DFT results

Zn7TlAlGe7As16 (P-4); HSE; volume of the conventional unit cell (32 atoms) 743.0 Å³; volume per atom 23.22 Å³
P4S16 (P-1); r2SCAN+D4; volume of the conventional unit cell (Z = 1) 531.2 Å³
Cs2PdI6 (I4/mmm); GGA-PBEsol; volume of the conventional unit cell (Z = 2) 705.0 Å³
RaTl (Cmcm); r²SCAN; volume of the conventional unit cell (Z = 4) 360.5 Å³
Ta2Te2SeS (P3m1); PBE+D3(BJ); volume of the conventional unit cell 135.0 Å³; number of formula units Z 1
Pt6PbSi2 (P-62m); GGA-PBEsol; volume of the conventional unit cell (9 atoms) 143.1 Å³; volume per atom 15.90 Å³
Rb2MgCdAs2 (P-4m2); PBEsol+D3(BJ); volume of the conventional unit cell 160.2 Å³; number of formula units Z 1
Th2PO2 (P-3m1); r²SCAN; volume of the conventional unit cell (5 atoms) 95.25 Å³; volume per atom 19.05 Å³